Li$_4$GaRhO$_6$ (space group C2, monoclinic); r²SCAN; cell volume (Z = 2) 210.7 Å³